Calculated properties

## YLa7Rb24Sb16O48 (P-3m1)
HSE06 hybrid DFT results
computed electronic band gap: 4.00 eV

## brannerite-type V2MgO6
DD-r2SCANH results
computed electronic band gap: 4.83 eV